First-principles data

Sr4BaZn (space group P4/mmm)
functional: HSE06
volume of the unit cell: 296.6 Å³
number of formula units Z: 1

CoIn3 (space group P4_2/mnm)
functional: PET-OMat-S (machine-learned potential)
unit cell volume (16 atoms): 338.9 Å³

Li2BiIO5 (space group P3)
functional: r2SCAN
volume of the conventional unit cell (Z = 3): 386.9 Å³

HoRuIrSi2 (space group P4/nmm)
functional: r2SCAN
unit cell volume: 162.9 Å³
number of formula units Z: 2

BaScAuSe3 (space group P2_1/m)
functional: PBEsol
unit-cell volume: 295.9 Å³
number of atoms in the cell: 12

Ti2O3 (space group C2/c)
functional: r2SCAN+U+rVV10
cell volume V (Z = 4): 212.4 Å³
volume per atom: 10.62 Å³

ZrTe2 (space group P-3m1)
functional: SevenNet-0 (machine-learned potential)
cell volume V (Z = 1): 91.47 Å³
volume per atom: 30.49 Å³

HfZrCl8 (space group Pma2)
functional: PBE
cell volume (20 atoms): 827.6 Å³

half-Heusler TiPtSn
functional: PBEsol
unit-cell volume: 233.1 Å³
number of formula units Z: 4
volume per atom: 19.43 Å³

BaMoOsP2 (space group I-4m2)
functional: r2SCAN
unit cell volume: 206.7 Å³
number of formula units Z: 2

PbAl2TiO6 (space group I-42m)
functional: SevenNet-l3i5 (machine-learned potential)
unit cell volume (Z = 2): 205.2 Å³
volume per atom: 10.26 Å³

Mg2BeCd3Te6 (space group P3m1)
functional: PET-OMat-S (machine-learned potential)
volume of the conventional unit cell (Z = 1): 401.9 Å³

vacancy-ordered double perovskite Rb2TeBr6 (space group Fm-3m)
functional: PBE
volume of the unit cell: 1367 Å³
number of formula units Z: 4

Tl2Np2O7 (space group C2/m)
functional: r2SCAN
unit-cell volume (Z = 2): 389.8 Å³

Ta2GeSn (space group P-6m2)
functional: r2SCAN
unit cell volume: 215.6 Å³
number of formula units Z: 2

HfNbN2 (space group P-3m1)
functional: r2SCAN
unit-cell volume (Z = 2): 88.56 Å³